Simulation summary

compound; space group; functional; result
trigonal TaNb2Si2C5; No. 156; HSE06; conventional cell volume (10 atoms) 125.3 Å³
CuPd2Sn; Fm-3m; BEEF-vdW; conventional cell volume (Z = 4) 259.7 Å³
Au3In; Pmm2; r2SCAN; "unit-cell volume 74.85 Å³; number of formula units Z 1"
orthorhombic Co2FeInSe4; No. 24; r2SCAN; unit cell volume (Z = 4) 741.8 Å³